Crystal & Symmetry & System & Functional & Result \\
\hline
Bi2OS2 & P4/nmm & interstitial O, in the growth that favours it most & r²SCAN+rVV10 with HSE06 band edges & defect formation energy with E$_F$ halfway between the VBM and CBM 1.56 eV \\
Ba$_{12}$SrAu$_5$ & Immm, No. 71 & - & DFT (r2SCAN) & V/N 47.4 A^3/atom \\